Calculated properties

Ga2AuPtSr in P4/nmm by r²SCAN (remark: elastically unstable) => elastic tensor component C11 107 GPa, elastic tensor component C12 41.6 GPa, elastic tensor component C13 88.5 GPa, elastic tensor component C33 108 GPa, elastic tensor component C44 36.2 GPa, elastic tensor component C66 -5.8 GPa
Sr2Ag3Au2 in C2/m by r²SCAN => elastic tensor component C44 27.0 GPa, elastic tensor component C55 15.3 GPa, elastic tensor component C66 26.5 GPa, elastic tensor component C15 -4.9 GPa, elastic tensor component C25 -5.9 GPa, elastic tensor component C35 2.1 GPa
SnPtSe4 in P2/m by r2SCAN+rVV10 => elastic tensor component C46 -5.2 GPa
ScBiS2 in P1 by r2SCAN+rVV10 => elastic tensor component C44 11.8 GPa, elastic tensor component C55 7.1 GPa, elastic tensor component C66 29.0 GPa, elastic tensor component C14 0.7 GPa, elastic tensor component C15 0.7 GPa, elastic tensor component C16 -1.2 GPa
Zn3Mg9Sr in C2/m by r²SCAN => elastic tensor component C44 39.8 GPa, elastic tensor component C55 21.8 GPa, elastic tensor component C66 26.9 GPa, elastic tensor component C15 0.5 GPa, elastic tensor component C25 -6.1 GPa, elastic tensor component C35 2.7 GPa
AuAgSrBa in Amm2 by r²SCAN => elastic tensor component C44 15.6 GPa, elastic tensor component C55 17.9 GPa, elastic tensor component C66 15.7 GPa
Cu4TiSc5 in P4/mmm by r²SCAN => elastic tensor component C11 135 GPa, elastic tensor component C12 62.0 GPa, elastic tensor component C13 64.7 GPa, elastic tensor component C33 127 GPa, elastic tensor component C44 47.8 GPa, elastic tensor component C66 44.2 GPa
Al4Ga3AgLa2 in P-4m2 by r²SCAN => elastic tensor component C11 127 GPa, elastic tensor component C12 44.4 GPa, elastic tensor component C13 56.7 GPa, elastic tensor component C33 141 GPa, elastic tensor component C44 48.5 GPa, elastic tensor component C66 50.8 GPa
Ga2MnTa6 in P-62m by r²SCAN => elastic tensor component C11 320 GPa, elastic tensor component C12 120 GPa, elastic tensor component C13 182 GPa, elastic tensor component C33 268 GPa, elastic tensor component C44 120 GPa
V3O5 (trivanadium pentoxide) in P-1 by r2SCAN+U => elastic tensor component C11 356 GPa, elastic tensor component C12 150 GPa, elastic tensor component C13 129 GPa, elastic tensor component C22 326 GPa, elastic tensor component C23 159 GPa, elastic tensor component C33 343 GPa
Zr4NbC4 in I4/m by r²SCAN => elastic tensor component C11 391 GPa, elastic tensor component C12 85.3 GPa, elastic tensor component C13 116 GPa, elastic tensor component C33 365 GPa, elastic tensor component C44 110 GPa, elastic tensor component C66 153 GPa
Ni2RhPdGe2 in P4mm by r²SCAN => elastic tensor component C11 237 GPa, elastic tensor component C12 177 GPa, elastic tensor component C13 156 GPa, elastic tensor component C33 321 GPa, elastic tensor component C44 65.7 GPa, elastic tensor component C66 106 GPa
In4Ba9H in I4/m by r²SCAN => elastic tensor component C11 28.3 GPa, elastic tensor component C12 15.6 GPa, elastic tensor component C13 11.9 GPa, elastic tensor component C33 35.2 GPa, elastic tensor component C44 10.8 GPa, elastic tensor component C66 5.8 GPa
ZnAgNiLa2 in P21/m by r²SCAN => elastic tensor component C11 59.7 GPa, elastic tensor component C12 47.2 GPa, elastic tensor component C13 44.2 GPa, elastic tensor component C22 80.0 GPa, elastic tensor component C23 48.7 GPa, elastic tensor component C33 68.5 GPa
CaAgBiS3 in P21/m by r²SCAN => elastic tensor component C44 11.3 GPa, elastic tensor component C55 21.9 GPa, elastic tensor component C66 31.0 GPa, elastic tensor component C15 -6.5 GPa, elastic tensor component C25 -0.2 GPa, elastic tensor component C35 -6.7 GPa
Cr2Se3 (chromium sesquiselenide) in P-31c by r²SCAN => elastic tensor component C11 126 GPa, elastic tensor component C12 34.6 GPa, elastic tensor component C13 37.2 GPa, elastic tensor component C33 94.7 GPa, elastic tensor component C44 44.2 GPa, elastic tensor component C15 2.4 GPa